Simulation summary

| Crystal | Symmetry | Case | Method | Remark | Result |
|---|---|---|---|---|---|
| scheelite LuNbO4 | I41/a | - | DFT (r2SCAN) | - | Nb NQCC (absolute value) 68.7 MHz; Nb NQR frequency ν_NQR (highest line) 11.4 MHz; V_zz(O) 1.53 ×10²¹ V/m²; O quadrupolar asymmetry parameter η_Q 0.18; O NQCC (absolute value) 0.950 MHz; O NQR frequency ν_NQR (highest line) 0.283 MHz |
| ZnInF3 | Pm-3m | - | DFT (r2SCAN) | - | average electron effective mass 0.48 m0 |
| AuGaI4 | I-4 | - | QSGW with the vertex | - | vertex-corrected QSGW band gap 3.52 eV; minimum direct band gap from QSGW with vertex corrections 3.52 eV |
| Y3RuGa3 | C2/m | - | DFT (r2SCAN) | - | absorptive part of the interband relative permittivity at 0.5 eV 57; absorptive part of the interband relative permittivity at 0.75 eV 37; absorptive part of the interband relative permittivity at 1 eV 32; absorptive part of the interband relative permittivity at 1.25 eV 26; absorptive part of the interband relative permittivity at 1.5 eV 22; absorptive part of the interband relative permittivity at 2 eV 16 |
| Sc2P3N7 | P-42_1m | - | DFT (r2SCAN) | - | minimum P–N interatomic distance 1.58 angstrom; minimum Sc–N interatomic distance 2.25 angstrom |
| Cs4HCl2F | P2/m | - | hybrid DFT (HSE06) | - | calculated band gap 4.45 eV |
| ordered BeTe0.75Se0.25 | P-4m2 | (114) surface plane, top layer Be4Te3Se, then Be4Te3Se, from the bulk band edges | DFT (r2SCAN) | - | surface ionization potential (IP) 5.49 eV |
| Zn3InGaO6 | R3m | indium on the gallium site, Δμ at the growth limit of lowest defect ΔH_f | r²SCAN with HSE06 band edges | - | defect formation energy at mid-gap 0.56 eV |
| TmPtGe2 | Immm | - | DFT (r2SCAN) | - | mean Bader atomic volume of thulium 15.7 Å³; mean Bader atomic volume of platinum 23.0 Å³; mean Bader atomic volume of germanium 18.4 Å³ |
| ZnRh2Se4 | Fd-3m | electron self-trapping | DFT (r2SCAN) | no self-trapped carrier was found | self-trapping energy 0.00 eV |
| La3NOS2 | C2/m | (110) surface plane, film 7.8 angstroms in thickness | vdW-DF | - | surface ionization potential (IP) 3.70 eV |
| MgIn12Bi3 | P4/mmm | - | DFT (r2SCAN) | - | average volume per atom 27.4 Å3/atom |
| K2CuMgCl5 | Cmc2_1 | - | r²SCAN+rVV10 | - | average volume per atom 23.8 Å3/atom |
| Sb2OSeS | C2/m | - | r²SCAN+SOC | The undoped crystal's own electrons and holes change the coefficient by 10 μV/K or more up to 10¹⁸ per cm³ at 900 K, and the second set's often at heavier doping and lower temperature too. Those values hang on the gap, and on giving electrons and holes the same relaxation time. r2SCAN usually makes a gap too narrow. HSE06 gives these bands a gap of 1.57 eV | relaxation-time-normalized electrical conductivity of the undoped crystal along its most conductive axis at 600 K 0.00024 ×10¹⁸ per Ω m s; relaxation-time-normalized electrical conductivity of the undoped crystal along its most conductive axis at 900 K 0.022 ×10¹⁸ per Ω m s; σ_2/τ (undoped, 600 K) 3.2e-05 ×10¹⁸ per Ω m s; σ_2/τ (undoped, 900 K) 0.0029 ×10¹⁸ per Ω m s; relaxation-time-normalized conductivity at 600 K (undoped, third-highest principal value) 2.4e-05 ×10¹⁸ per Ω m s; relaxation-time-normalized conductivity at 900 K (undoped, third-highest principal value) 0.0020 ×10¹⁸ per Ω m s |
| orthorhombic perovskite magnesium titanium trioxide | - | - | rigid-ion Morse (force field) | - | minimum optical phonon frequency ω_min at the Γ point (imaginary modes negative) 95.40 cm⁻¹ |
| magnesium manganese(III) oxide | Imma | - | r²SCAN+U | - | energy above the hull (EAH) 28 meV per atom; mass density 4.42 g/cm^3 |
| Ti4InBiN2 | P-6m2 | (11-20) surface plane, film 6.4 angstroms in thickness | hybrid DFT (HSE06) | - | calculated band gap 0.00 eV |
| non-crystalline HfSiNO (atomic ratio Hf:Si:N:O = 18.2:18.2:18.2:45.5) | - | manganese-for-silicon substitution | hybrid DFT (HSE06) | this method missed its lab check in oxides; a learned potential made the glass; only 3 of 6 sites gave a value | site-to-site standard deviation of the vertical transition level (-1 → 0) relative to the valence band maximum 0.11 eV |
| SrCu2Al5 | Immm | - | DFT (r2SCAN) | metallic, and in good metals electrons carry most of the heat | Pugh ratio (K/G) 1.31; speed of longitudinal sound waves 6.39 km s⁻¹; transverse acoustic velocity 3.93 km s⁻¹; v_m 4.34 km s⁻¹; T_Debye 494 K; theoretical minimum κ_L 1.2 W/(m K) |
| MoZn3 | P6_3/mmc | - | r²SCAN+D3(BJ)-ATM | - | calculated band gap 0.00 eV |
| BiIn2Se4 | P4/nnc | fluorine-for-selenium substitution | hybrid DFT (HSE06) | - | transition level ε(+1/−1) measured from the VBM 1.57 eV; transition level ε(+1/−1) measured down from the CBM 0.72 eV |
| PbTiOF4 | Pbcm | - | r²SCAN+rVV10 | - | minimum Ti–O interatomic distance 1.84 angstrom; minimum Ti–F interatomic distance 1.88 angstrom; minimum Pb–F interatomic distance 2.38 angstrom |
| KCrSnO4 | Pm | - | r²SCAN+SOC | - | orbital magnetic moment of chromium with spins along the b axis -0.024 Bohr magnetons |
| TaPd5Au2 | I4/mmm | - | DFT (r2SCAN) | - | formation enthalpy -0.34 eV atom⁻¹ |
| In3Ga | Fm-3m | - | DFT (r2SCAN) | - | minimum In–Ga interatomic distance 3.17 angstrom; closest In–In contact distance 3.17 angstrom |
| Y2RhPd | P4/mmm | - | DFT (r2SCAN) | - | intraband plasma frequency 5.57 eV; rms Fermi velocity ⟨v_F²⟩^(1/2) 6.27 ×10⁵ m/s; interconnect figure of merit ρλ 11.1 ×10⁻¹⁶ Ω m²; lowest plasma frequency ω_p 5.43 eV; plasma frequency along the direction where it is highest 5.84 eV; figure of merit ρλ along the optimal transport axis 10.8 ×10⁻¹⁶ Ω m² |
| Na2Sc3Cl8 | Cm | - | DFT (r2SCAN) | - | m_e* at 2° from c 4.5 m0; electron effective mass along b 18 m0; electron effective mass at 2° from the normal to the bc plane 25 m0 |
| SrGe2P2 | P4_2mc | - | r²SCAN shifted to the HSE06 gap | - | calculated blueshift of the absorption onset from the bandgap 0.91 eV; photon energy at which the direct absorption coefficient reaches 10 μm⁻¹ 2.31 eV; linear absorption coefficient (direct transitions, 589 nm) 3.4 per μm; ideal solar conversion efficiency of a 0.5 micron thick PV cell without phonon-assisted absorption 11.8 % |
| In4Cu4BiSb3 | P-43m | - | MACE-MPA-0 (machine-learned potential) | - | minimum optical phonon frequency ω_min at the Γ point (imaginary modes negative) 41.91 cm⁻¹ |
| lanthanum phosphinate | P-1 | conduction-band electrons | r²SCAN+SOC | The electrons are so heavy that they may hop rather than move in bands, which the calculation assumes | thermopower S with 1e+18 carriers/cm³ at 600 K -866 uV/K; thermopower S with 1e+19 carriers/cm³ at 600 K -668 uV/K; thermopower S with 1e+20 carriers/cm³ at 600 K -469 uV/K; thermopower S with 1e+21 carriers/cm³ at 600 K -268 uV/K |
| Cu2MgSe2 | P21 | - | hybrid DFT (HSE06) | - | calculated direct gap E_g^dir 1.25 eV; calculated E_g^SOC 1.15 eV |
| Y2Zn15Al2 | R-3m | - | DFT (r2SCAN) | - | absorptive part of the interband relative permittivity at 3 eV 22; absorptive part of the interband relative permittivity at 5 eV 5.0 |